Simulation summary

| formula | space group | method | result |
|---|---|---|---|
| RuOsSrO6 | No. 149 | revTPSS | cell volume (9 atoms) 126.5 Å³ |
| InTe | I4/mcm | LAK | unit cell volume (Z = 8) 598.6 Å³ |
| In3Li2KAs4 | No. 119 | DFT-r2SCAN | cell volume 510.0 Å³; number of atoms in the cell 20 |
| Cu3Si (tricopper silicide) | No. 221 | DFT-r2SCAN | unit cell volume (4 atoms) 46.52 Å³ |